Simulation summary

With DFT-r2SCAN, we obtain for tetragonal Ba2Ag3In5 [#115] a G of 13.4 GPa, an E of 36.7 GPa, a Poisson's ratio ν of 0.37, a mass per unit volume of 6.97 g/cm3 and a bulk modulus (K) of 46.1 GPa.
With DFT-r2SCAN, we obtain for orthorhombic Ca3ZnGa2 [#65] a G of 26.4 GPa, an E of 65.0 GPa, a Poisson's ratio ν of 0.23, a mass per unit volume of 3.70 g/cm3, a bulk modulus (K) of 40.5 GPa and a universal anisotropy of 2.0.
Calculations on monoclinic Lu15ScO24 [#5] with DFT-r2SCAN yield a G of 75.1 GPa, an E of 196 GPa, a Poisson's ratio ν of 0.30, a mass per unit volume of 9.21 g/cm3, a bulk modulus (K) of 164 GPa and a universal anisotropy of 0.08.
Calculations on rhombohedral Ba7Pt(BO3)6 [#148] with DFT-r2SCAN yield a G of 31.4 GPa, an E of 82.2 GPa, a Poisson's ratio ν of 0.31, a mass per unit volume of 5.33 g/cm3, a bulk modulus (K) of 70.0 GPa and a universal anisotropy of 0.17.
Calculations on NiAuIn3 [P3m1] with r²SCAN+rVV10 yield a G of 34 GPa and an E of 91 GPa.
Calculations on CsCl-type SmCd [Pm-3m] with DFT-r2SCAN yield a G of 22.2 GPa, an E of 58.8 GPa, a Poisson's ratio ν of 0.33, a mass per unit volume of 8.00 g/cm3, a bulk modulus (K) of 56.2 GPa and a universal anisotropy of 2.3.
Calculations on tetragonal HfPd2 [#139] with DFT-r2SCAN yield a G of 43.3 GPa, an E of 120 GPa, a Poisson's ratio ν of 0.38, a mass per unit volume of 12.9 g/cm3, a bulk modulus (K) of 172 GPa and a universal anisotropy of 6.8.
Calculations on hexagonal NaLiTlMgSbSe4 [#186] with r²SCAN+rVV10 yield a G of 20 GPa and an E of 51 GPa.
With DFT-r2SCAN, we obtain for cubic BaSr7Ti8O24 [#221] a G of 120 GPa, an E of 298 GPa, a Poisson's ratio ν of 0.24, a mass per unit volume of 5.24 g/cm3, a bulk modulus (K) of 188 GPa and a universal anisotropy of 0.00.
With DFT-PBEsol, we obtain for monoclinic ScHfB4 [#12] a G of 234 GPa and an E of 525 GPa.
Calculations on Zr8O2N [P-3m1] with DFT-r2SCAN yield a G of 39.5 GPa, an E of 107 GPa, a Poisson's ratio ν of 0.36, a mass per unit volume of 6.31 g/cm3, a bulk modulus (K) of 124 GPa and a universal anisotropy of 1.9.
Calculations on orthorhombic La3Ni3Al [#63] with DFT-r2SCAN yield a G of 7.5 GPa, an E of 21.6 GPa, a Poisson's ratio ν of 0.44, a mass per unit volume of 6.84 g/cm3, a bulk modulus (K) of 60.1 GPa and a universal anisotropy of 6.2.
With DFT-r2SCAN, we obtain for Ag6Zn6In [Immm] a G of 30.4 GPa, an E of 82.2 GPa, a Poisson's ratio ν of 0.35, a mass per unit volume of 8.99 g/cm3, a bulk modulus (K) of 92.7 GPa and a universal anisotropy of 0.52.
With r²SCAN+rVV10, we obtain for monoclinic CaTb2Se4 [#10] a G of 32 GPa and an E of 78 GPa.
With r²SCAN+rVV10, we obtain for Cu3Ga3Te4Se2 [Cc] a G of 29.2 GPa, an E of 75.7 GPa, a Poisson's ratio ν of 0.30, a mass per unit volume of 5.90 g/cm3, a bulk modulus (K) of 61.8 GPa and a universal anisotropy of 0.75.
Calculations on monoclinic La6As2PS3 [#12] with r²SCAN+rVV10 yield a G of 45.9 GPa, an E of 116 GPa, a Poisson's ratio ν of 0.26, a mass per unit volume of 5.68 g/cm3, a bulk modulus (K) of 79.7 GPa and a universal anisotropy of 1.3.
Calculations on orthorhombic AuZn2 [#63] with DFT-r2SCAN yield a G of 36.3 GPa, an E of 98.7 GPa, a Poisson's ratio ν of 0.36, a mass per unit volume of 12 g/cm3, a bulk modulus (K) of 116 GPa and a universal anisotropy of 0.26.
With DFT-r2SCAN, we obtain for SrIrGa2 [Cmcm] a G of 31.5 GPa, an E of 81.6 GPa, a Poisson's ratio ν of 0.30, a mass per unit volume of 8.11 g/cm3, a bulk modulus (K) of 63.8 GPa and a universal anisotropy of 1.2.
Calculations on monoclinic MgCrP2O7 [#5] with r²SCAN+U yield a G of 64 GPa and an E of 163 GPa.
Calculations on hexagonal Cr2P [#189] with DFT-r2SCAN yield a G of 78.7 GPa, an E of 190 GPa, a Poisson's ratio ν of 0.21, a mass per unit volume of 5.66 g/cm3, a bulk modulus (K) of 107 GPa and a universal anisotropy of 0.10.
With DFT-r2SCAN, we obtain for monoclinic Ca2Ir2Ga [#15] a G of 35.5 GPa, an E of 94.3 GPa, a Poisson's ratio ν of 0.33, a mass per unit volume of 8.53 g/cm3, a bulk modulus (K) of 89.6 GPa and a universal anisotropy of 0.50.
Calculations on hexagonal Hf2CSb [#194] with DFT-r2SCAN yield a G of 62 GPa and an E of 165 GPa.
With DFT-PBEsol, we obtain for Ca4Sn3Ge [Pmm2] a G of 27 GPa and an E of 67 GPa.
With DFT-r2SCAN, we obtain for Mn4Co5Zn [P4/mmm] a G of 105 GPa and an E of 265 GPa.
With r²SCAN+rVV10, we obtain for monoclinic Mg3Ga2P4 [#15] a G of 29 GPa and an E of 73 GPa.
Calculations on Y2AgAl8 [P4/mmm] with DFT-r2SCAN yield a G of 52.5 GPa, an E of 129 GPa, a Poisson's ratio ν of 0.23, a mass per unit volume of 3.98 g/cm3, a bulk modulus (K) of 79.6 GPa and a universal anisotropy of 0.20.
With DFT-r2SCAN, we obtain for monoclinic CaCuP4O12 [#15] a G of 18.8 GPa, an E of 48.7 GPa, a Poisson's ratio ν of 0.29, a mass per unit volume of 3.06 g/cm3, a bulk modulus (K) of 28.1 GPa and a universal anisotropy of 4.5.
With DFT-r2SCAN, we obtain for ZrZnAl [P-6m2] a G of 87.9 GPa, an E of 211 GPa, a Poisson's ratio ν of 0.20, a mass per unit volume of 5.84 g/cm3, a bulk modulus (K) of 116 GPa and a universal anisotropy of 0.26.
With r²SCAN+rVV10, we obtain for monoclinic Y6As5Te [#12] a G of 56 GPa and an E of 137 GPa.
With r²SCAN+rVV10, we obtain for triclinic C14H18Br2N2Pd [#2] a G of 6.1 GPa, an E of 15.7 GPa, a Poisson's ratio ν of 0.29, a mass per unit volume of 2.17 g/cm3, a bulk modulus (K) of 11.3 GPa and a universal anisotropy of 3.1.
Calculations on triclinic C7H3OClF2 [#2] with r²SCAN+rVV10 yield a G of 5.9 GPa, an E of 15.4 GPa, a Poisson's ratio ν of 0.30, a mass per unit volume of 1.83 g/cm3, a bulk modulus (K) of 12.1 GPa and a universal anisotropy of 6.1.
Calculations on monoclinic CaLaFeSnO6 [#7] with r²SCAN+U yield a G of 81 GPa and an E of 211 GPa.